Calculated properties

Calculations on YRu$_{2}$GeP [No. 107] with r2SCAN yield an incompressibility of 162 GPa. With r2SCAN+rVV10, we obtain for strontium selenide (100)/platinum(II) sulfide (101) a work of separation (WoS) of 0.740 J/m², a minimum atom–atom distance between film and substrate of 2.52 Å and an interface dipole of -1.88 eV. Calculations on Mn$_{2}$FeNi$_{9}$ [No. 164] with PBEsol yield a formation energy from the elements of -0.1 eV per atom. Calculations on conduction-band electrons in Cd$_{2}$UO$_{5}$ [No. 15] with r2SCAN+SOC (remark: The electrons are so heavy that they may hop rather than move in bands, which the calculation assumes) yield a Seebeck coefficient at 900 K and a carrier concentration of 1e+18 cm⁻³ of -817 μV/K, a Seebeck coefficient at 900 K and a carrier concentration of 1e+19 cm⁻³ of -628 μV/K, a Seebeck coefficient at 900 K and a carrier concentration of 1e+20 cm⁻³ of -429 μV/K and a Seebeck coefficient at 900 K and a carrier concentration of 1e+21 cm⁻³ of -226 μV/K.